DFT results

[r2SCAN+D3(BJ)] Zr3S3Se2Te [No. 8]: conventional cell volume = 457.4 Å³, number of atoms in the cell = 18
[CHGNet 0.3.0 (machine-learned potential)] Y2TaN3O [No. 71]: conventional cell volume (Z = 2) = 190.6 Å³